[r²SCAN] CdZnGe2P4 (I-4): net magnetic moment = 0.00 μB per formula unit
[r²SCAN] monoclinic NbO2 (C2/m): net magnetic moment = 0.00 μB per formula unit
[r2SCAN+U+rVV10] monoclinic CuCaCl4 (P2_1/c): net magnetic moment = 1.00 μB per formula unit
[r2SCAN+rVV10] tetragonal Bi2Ba (I4/mmm): net magnetic moment = 0.00 μB per formula unit
[r²SCAN] orthorhombic Ga2Be2O5 (Ima2): net magnetic moment = 0.00 μB per formula unit
[HLE17] CrSBr (C2/m) (remark: another spin order may be lower): net magnetic moment = 3.00 μB per formula unit
[HISS] triclinic CuC2N2O2 (P-1) (remark: not the ground state): net magnetic moment = 1.00 μB per formula unit
[r2SCAN+U] rutile CoF2: net magnetic moment = 0.00 μB per formula unit
[r²SCAN] tetragonal Zn3Li2S4 (P-4m2): net magnetic moment = 0.00 μB per formula unit
[GGA-PBE] rhombohedral MnCdS2 (R3m) (remark: not the ground state): net magnetic moment = 5.0 μB per formula unit
[HSE] PbAl2O5 (Cmcm): net magnetic moment = 0.00 μB per formula unit
[AM05] Co3GaAl3 (R-3m) (remark: other calculations of this phase find no net moment): net magnetic moment = 0.71 μB per formula unit
[TASK] cubic RuScSrBaO6 (F-43m) (remark: not the ground state): net magnetic moment = 3.00 μB per formula unit
[r²SCAN] tetragonal VRhO4 (P4_3): net magnetic moment = 0.00 μB per formula unit
[r²SCAN] orthorhombic Al6Mn6Lu (Imm2): net magnetic moment = 0.00 μB per formula unit
[r²SCAN] tetragonal Ga3Fe4 (I4/mmm) (remark: another spin order may be lower): net magnetic moment = 9.89 μB per formula unit
[PBEsol+SOC] trigonal Nb2Cu3S8 (P-3m1) (remark: another spin order may be lower): net magnetic moment = 1.62 μB per formula unit
[PBE+U] orthorhombic FeVMgO4 (Cmcm): net magnetic moment = 0.00 μB per formula unit
[r²SCAN] rhombohedral Lu2PBr (R-3m): net magnetic moment = 0.00 μB per formula unit
[GGA-PBE] orthorhombic Bi2TlCl7 (Cmcm): net magnetic moment = 0.00 μB per formula unit
[r²SCAN] monoclinic Zr2MnLiF11 (C2/m) (remark: another spin order may be lower): net magnetic moment = 5.00 μB per formula unit
[r²SCAN] Ti3Pd2Al3 (Immm): net magnetic moment = 2.03 μB per formula unit
[r²SCAN] rhombohedral PtPu (R-3m) (remark: not the ground state): net magnetic moment = 5.28 μB per formula unit
[r²SCAN] tetragonal Al16Fe3Y4 (P4/mmm): net magnetic moment = 0.00 μB per formula unit
[r²SCAN] triclinic Sn3Tl4O12 (P-1): net magnetic moment = 0.00 μB per formula unit
[r2SCAN+rVV10] monoclinic Th3GdCa4TlBr23 (Pm) (remark: the magnetic order is undecided): net magnetic moment = 8.0 μB per formula unit
[GGA-PBE] tetragonal CuSmBiO4 (I4mm) (remark: another spin order may be lower): net magnetic moment = 4.85 μB per formula unit
[r²SCAN] monoclinic Mo2Ho2C3 (C2/m) (remark: 4f moments left out): net magnetic moment = 0.00 μB per formula unit
[r2SCAN+rVV10] LiLa2FeO6 (R-3): net magnetic moment = 0.00 μB per formula unit
[r²SCAN] V4C2AsS (P-6m2): net magnetic moment = 0.00 μB per formula unit
[r²SCAN] L21 AlCo2Zr (remark: other calculations of this phase find no net moment): net magnetic moment = 1.00 μB per formula unit
[r²SCAN] tetragonal CuNi3 (I4/mmm): net magnetic moment = 1.91 μB per formula unit